We ran r2SCAN+rVV10 on Fm-3m PbSe(110) on C2/m CuNbO3(110) and found that its work of separation is 0.66 J/m², its shortest distance across is 2.29 Å and its interface dipole is -1.18 eV. When Fm-3m LiF(100) on Pm-3m KMgF3(100) is calculated with r2SCAN+rVV10, the work of separation is 1.12 J/m², the shortest distance across is 2.02 Å and the interface dipole is -0.0701 eV. We ran r2SCAN+rVV10 on CaMg2Sb2(10-11) (P-3m1)/Te(10-10) (P3121) and found that its work of separation is 0.444 J/m², its shortest distance across is 2.86 Å and its interface dipole is -0.514 eV. We ran r2SCAN+rVV10 on CaWO4(001) (I41/a)/Ag2BaS2(0001) (P-3m1) and found that its work of separation is 0.52 J/m², its shortest distance across is 2.36 Å and its interface dipole is -0.15 eV. We ran r2SCAN+rVV10 on P6/mmm YSi2(10-10) on Fm-3m Ba2MgWO6(100) (remark: this method failed a lab check: work of separation) and found that its work of separation is 1.42 J/m². When NbSe2(0001) (P63/mmc)/Sb2TeSe2(0001) (R3m) is calculated with r2SCAN+rVV10 (remark: this method failed a lab check: work of separation), the work of separation is 0.348 J/m². We ran r2SCAN+rVV10 on PbF4(001) (I4/mmm)/CsPbBr3(100) (Pm-3m) and found that its work of separation is 0.576 J/m² and its shortest distance across is 3.13 Å. We ran r2SCAN+rVV10 on Rh(111) on ThO2(110) (remark: this method failed a lab check: a work of adhesion's change between two substrates) and found that its work of separation is 1.25 J/m², its work of adhesion (at most twice the metal's surface energy) is 1.25 J/m² and its contact angle is 122 degrees. We ran r2SCAN+rVV10 on Mg3Sb2(0001) (P-3m1)/HfO2(111) (Fm-3m) and found that its work of separation is 0.79 J/m², its shortest distance across is 1.96 Å and its interface dipole is 0.38 eV. When ZrTe2(0001) (P-3m1)/Zn2SnO4(101) (Imma) [spinel (111)] is calculated with r2SCAN+rVV10 (remark: this method failed a lab check: work of separation), the work of separation is 0.608 J/m². We ran r2SCAN+rVV10 on AgAlS2(101) (I-42d)/BN(0001) (P63/mmc) and found that its work of separation is 0.278 J/m², its shortest distance across is 3.20 Å and its interface dipole is 0.371 eV. We ran r2SCAN+rVV10 on BN(0001) (P63/mmc)/IrF3(0001) (R-3c) and found that its work of separation is 0.564 J/m², its shortest distance across is 2.23 Å and its interface dipole is -2.11 eV. When MoB(001) (I41/amd)/TiN(100) (Fm-3m) is calculated with r2SCAN+rVV10, the work of separation is 3.43 J/m², the shortest distance across is 2.16 Å and the contact potential is 1.98 eV. When MoS2(0001) (P63/mmc)/Ar(111) (Fm-3m) is calculated with r2SCAN+rVV10, the work of separation is 0.143 J/m², the shortest distance across is 3.76 Å and the interface dipole is 0.0638 eV. When WO3(001) (P4/nmm)/Mg2Ge(111) (Fm-3m) is calculated with r2SCAN+rVV10, the work of separation is 1.27 J/m² and the shortest distance across is 1.95 Å. When NaCl(100) (Fm-3m)/AlGaAs2(001) (P-4m2) [zincblende (100)] is calculated with r2SCAN+rVV10, the work of separation is 0.407 J/m², the shortest distance across is 2.93 Å and the interface dipole is -1.11 eV.